With DFT-r2SCAN, we obtain for the V(Fe)^{0} defect in FeCo4Al5 (P4/mmm, No. 123) (cell size N_atoms = 40) (remark: doubtful) a density of states within about 0.4 eV of the Fermi level of 0.348 states/eV per atom, a spin polarisation near the Fermi level of 6.31 %, a net spin moment of the cell of 0.191 μB and a largest spin moment on one atom of 1.642 μB.

Calculations on LiTi4N4 (I4/m) with DFT-r2SCAN yield a spin polarisation of the current, negative for the minority spin of 0.00 %, a lowest plasma frequency of any direction of 3.58 eV, a highest plasma frequency of any direction of 5.82 eV, a resistivity times mean free path of 12.5 10⁻¹⁶ Ω m², a resistivity times mean free path, along the best axis of 7.5 10⁻¹⁶ Ω m² and a resistivity times mean free path, along the worst axis of 18.6 10⁻¹⁶ Ω m².